Simulation summary

When InTe2Tl (C2/c, No. 15) (temperature: 300) is calculated with Boltzmann equation in PET-MAD, on a structure that the potential relaxed and DFT didn't, the avg. phonon linewidth/frequency (300 K, BTE, ML potential) is 20.82 %.